Simulation summary

tetragonal ordered CuIn0.5Al1.5 [P-4m2, tetragonal] | r2SCAN | interband ε2 (3 eV) 20 | interband ε2 (5 eV) 4.6
RhPdGe2 [Pmc21] | r2SCAN | interband ε2 (0.5 eV) 30 | interband ε2 (0.75 eV) 17 | interband ε2 (1 eV) 19 | interband ε2 (1.25 eV) 23 | interband ε2 (1.5 eV) 23 | interband ε2 (2 eV) 21